Computed values

tetragonal intermetallic RhCd₂ (P4/mmm) by MACE-MPA-0 (machine-learned potential) → volume of the conventional unit cell 65.82 Å³, number of formula units Z 1